r²SCAN run on cubic Ba2 O6 W1 Zn1 [#225] finished: calculated band gap = 3.43 eV
r²SCAN + SOC run on Sr6ScGa(BO3)6 [R-3], holes (remark: The holes are so heavy that they may hop rather than move in bands, which the calculation assumes) finished: maximum PF/τ at 300 K = 6.0 ×10¹⁰ W/(m K² s), maximum PF/τ at 600 K = 6.1 ×10¹⁰ W/(m K² s), maximum PF/τ at 900 K = 5.6 ×10¹⁰ W/(m K² s)